Simulation summary

Formula & Space group & Method & Result \\
\hline
Cu6Si2O7 & C2/m & MACE-MPA-0 (machine-learned potential) & cell volume V (Z = 6) 1059 Å³ \\
Dy3SnSe2 & Immm & r²SCAN+rVV10 & cell volume (12 atoms) 305.8 Å³; volume per atom 25.48 Å³ \\
Hf3GeO8 & C2/m & SevenNet-0 (machine-learned potential) & volume of the conventional unit cell 287.4 Å³; number of formula units Z 2 \\
NaLaTi2O6 & I-42m & r²SCAN & volume of the conventional unit cell 230.6 Å³; number of atoms in the cell 20; volume per atom 11.53 Å³ \\
CdSnO2 & Pmm2 & r²SCAN+D3(BJ) & unit cell volume (Z = 3) 200.7 Å³ \\
Ca2PtGaN & P4/mmm & r²SCAN+SOC & unit cell volume 96.03 Å³; number of atoms in the cell 5 \\
La3Pd8Sb4 & Fm-3m & r²SCAN & conventional cell volume 2472 Å³; number of formula units Z 8; volume per atom 20.60 Å³ \\
Mn2RhIr & I4/mmm & GGA-PBE & unit cell volume 106.7 Å³; number of formula units Z 2; volume per atom 13.34 Å³ \\
Mg2AsN3 & Cmc21 & PET-OMat-S (machine-learned potential) & volume of the conventional unit cell 297.4 Å³; number of formula units Z 4; volume per atom 12.39 Å³ \\
HgSb2 & I41/amd & r²SCAN+rVV10 & cell volume V 320.5 Å³; number of formula units Z 4 \\
Cd3In2Se6 & R3 & r²SCAN+rVV10 & unit cell volume (hexagonal axes) 950.4 Å³; number of formula units Z 3 \\
In2GaAlSb4 & Cm & GGA-PBE & cell volume 532.2 Å³; number of atoms in the cell 16 \\